DFT results

r2SCAN predicts that Ca₂GeN₂ (P4₂/mbc) has an electrons per atom (filled shells, Ge 4s) of 1.3, a band centre from the Fermi level (filled shells, Ge 4s) of -9.06 eV, an electrons per atom (filled shells, Ge 4p) of 2.1, a band centre from the Fermi level (filled shells, Ge 4p) of -3.70 eV, an electrons per atom (filled shells, N 2p) of 4.6 and a band centre from the Fermi level (filled shells, N 2p) of -2.60 eV.